Calculated properties

Crystal	Space group	System	Functional	Remark	Result
tetragonal PtVO4	I4_1md, tetragonal	(100) surface plane, top layer O, then PtVO2, from the bulk band edges	DFT-r2SCAN	-	surface ionization potential (IP) 6.2 eV
Ge3TeSeS4	-	sheet, keeping the Sn3TeSeS4 lattice	HSE06@PBE	doubtful	ionization potential (IP) 6.6 eV
triclinic MnSb2F12	P-1, triclinic	(011) surface plane, top layer F, then F and F, from the bulk band edges	DFT-HSE06	-	surface ionization potential (IP) 10.2 eV
MgHgO2	R-3m	(11-26) surface, ending in O over MgHg, from the bulk band edges	DFT-r2SCAN	-	surface ionization potential (IP) 7.0 eV